Calculations on KCuZrS3 (Cmcm) with HSE06 yield a total spin moment of 0.00 μB per formula unit.
Calculations on trigonal Fe2Co3Si (P-3m1, trigonal) with HSE06 yield a net moment of 11.00 μB per formula unit.